First-principles data

When FrEuI3 (Cmcm) is calculated with r2SCAN+rVV10, the valence band effective density of states Nv at 300 K is 2.5e+21 cm⁻³, the energy offset ΔE to the next same-spin valence band is 0.00 eV and the absolute energy difference between the majority- and minority-spin VBMs is 2.68 eV.
We ran HSE06 on Cr2NiAg (No. 123) (on the lattice of Cr2NiCu) and found that its calculated bandgap is 0.00 eV.
When the rock-salt KF(100)/rhombohedral Bi2Se3(0001) heterojunction is calculated with r2SCAN+rVV10 with HSE06 band edges, the hole barrier from KF into Bi2Se3 is -1.79 eV.
We ran r2SCAN on HfZrTi2N4 (P2/m) and found that its electronic density of states near the Fermi level (within about 0.4 eV) is 0.387 states/eV per atom.
We ran r2SCAN on Ca2Pt6AlB (No. 166) and found that its average QTAIM atomic volume of Ca is 13.0 Å3, its average QTAIM atomic volume of Pt is 23.2 Å3, its average QTAIM atomic volume of Al is 5.9 Å3 and its average QTAIM atomic volume of B is 5.3 Å3.
When PdPt3Au (C2/m) is calculated with r2SCAN, the electric field gradient (EFG) Vzz at palladium nuclei is 1.25 ×10²¹ V/m², the magnitude of e²qQ/h at the Pd site is 20.0 MHz and the position of the highest-frequency peak in the palladium NQR spectrum is 5.65 MHz.
When the (101) surface plane of Ag2CdSnSe2S2 (No. 42) (outermost layer S, subsurface CdSn, from the bulk band edges) is calculated with HSE06, the surface electron affinity (EA) is 6.42 eV.
When electrons in the conduction band of TmRh3C (No. 221) is calculated with r2SCAN with spin–orbit coupling (remark: The undoped crystal's own electrons and holes change the coefficient by 10 μV/K or more up to 10²¹ per cm³ at 300 K, up to 10²¹ at 600 K and up to 10²¹ at 900 K, and the second set's often at heavier doping and lower temperature too. Those values, of which some even have their sign reversed, hang on the overlap, and on giving electrons and holes the same relaxation time. r2SCAN can close a real gap. In the DFT code and without spin-orbit coupling, HSE06 gives these bands no gap), the peak relaxation-time-normalized power factor at 300 K is 1.6 ×10¹⁰ W/(m K² s), the peak relaxation-time-normalized power factor at 600 K is 5.6 ×10¹⁰ W/(m K² s) and the peak relaxation-time-normalized power factor at 900 K is 8.0 ×10¹⁰ W/(m K² s).
We ran PBEsol on TlLa4Se3 (No. 139) and found that its magnetic moment is 0.00 μ_B/atom.
We ran r2SCAN+U on Bi2NiZrO6 (No. 14) and found that its average spin moment per Ni atom including induced moments is 2 μB.
When crystalline Hf3AlC4 on amorphous ZrO2 with 2 O/nm² between them is calculated with r2SCAN (remark: a learned potential made the glass), the vacuum work function of the electrode cleaved from the insulator is 4.678 eV and the unrelaxed work of separation is 4.599 J/m².
When a neutral O vacancy defect (Vac_{O}) in lanarkite-type Pb2MoO5 is calculated with r2SCAN+rVV10 with the RPA's correction, the RPA-corrected oxygen vacancy formation energy is 4.35 eV.
We ran r2SCAN, for the best-conducting or the mean polarisation on η-W3Fe3C (remark: above a zero of ε1 at 0.55 eV that is too damped to count) and found that its lowest plasmon energy (best-conducting or mean polarization) is 23.75 eV.
When Na3GaVO4 (No. 156) is calculated with r2SCAN, the formation energy per atom is -1.93 eV/atom.
When As4Se2S3 (No. 15) (-2.4% uniaxial strain along [100]) is calculated with r2SCAN+D3(BJ), the longest Se–neighbour distance in the first coordination sphere is 2.451 Å and the average transverse strain is 0.293 %.
We ran r2SCAN on Zr4NbAl3 (No. 12) and found that its magnetic moment is 0.00 μ_B/atom.
When Ti4VH10 (No. 87) is calculated with r2SCAN, the Fermi-level DOS projected onto Ti 3d orbitals (per eV per Ti atom) is 1.14, the Fermi-level DOS projected onto V 3d orbitals (per eV per V atom) is 1.56 and the Fermi-level DOS projected onto H 1s orbitals (per eV per H atom) is 0.003.
We ran r2SCAN with spin–orbit coupling on K4La3ScS8 (No. 166) and found that its hole-band spin splitting is 0.00 meV, its spin-splitting parameter α of the valence band is 0.00 eV Å, its spin-orbit-induced spin splitting in the conduction band is 0.00 meV and its spin-splitting coefficient αCB is 0.00 eV Å.
When the (001) surface plane of α-TeO2 (outermost layer O, subsurface Te, from the bulk band edges) is calculated with HSE06, the surface ionization potential (IP) is 6.67 eV.
When La2Cu2O5 (No. 12) is calculated with r2SCAN+U, the magnitude of e²qQ/h at the Cu site is 21.5 MHz and the position of the highest-frequency peak in the copper NQR spectrum is 12.0 MHz.
We ran HSE06 on a random solid solution of (TixIn1−x)2O3 (x = 0.75) (No. 167) and found that its calculated bandgap is 1.87 eV.
When electrons in the conduction band of Sr3Ca3As4P2 (No. 189) is calculated with r2SCAN with spin–orbit coupling (remark: The undoped crystal's own electrons and holes change the coefficient by 10 μV/K or more up to 10¹⁸ per cm³ at 600 K and up to 10¹⁹ at 900 K, and the second set's often at heavier doping and lower temperature too. Those values hang on the gap, and on giving electrons and holes the same relaxation time. r2SCAN usually makes a gap too narrow. HSE06 gives these bands a gap of 0.65 eV), the Seebeck coefficient at 600 K and a carrier concentration of 1e+18 cm⁻³ is -319 uV/K, the Seebeck coefficient at 600 K and a carrier concentration of 1e+19 cm⁻³ is -344 uV/K, the Seebeck coefficient at 600 K and a carrier concentration of 1e+20 cm⁻³ is -180 uV/K and the Seebeck coefficient at 600 K and a carrier concentration of 1e+21 cm⁻³ is -83 uV/K.
When AgPd4Sn (No. 146) is calculated with PBEsol, the bulk modulus K is 171 GPa.
When Ti3CoS6 (No. 148) is calculated with mBEEF, the electronic density of states near the Fermi level (within about 0.2 eV) is 0.531 states/eV per atom.